{"formula": "Ir5AuS8", "sg": "F-43m, no. 216", "xc": "r2SCAN", "vibrational entropy (50 K) [J/(mol K)]": 45, "vibrational entropy (100 K) [J/(mol K)]": 126, "vibrational entropy (200 K) [J/(mol K)]": 280, "vibrational entropy (298 K) [J/(mol K)]": 396, "vibrational entropy (600 K) [J/(mol K)]": 626, "vibrational entropy (1000 K) [J/(mol K)]": 799}
{"formula": "C6H8MnO4S2", "sg": "P2_12_12, no. 18", "xc": "r2SCAN+rVV10", "vibrational entropy (50 K) [J/(mol K)]": 25, "vibrational entropy (100 K) [J/(mol K)]": 78, "vibrational entropy (200 K) [J/(mol K)]": 174, "vibrational entropy (298 K) [J/(mol K)]": 254, "vibrational entropy (600 K) [J/(mol K)]": 458, "vibrational entropy (1000 K) [J/(mol K)]": 655}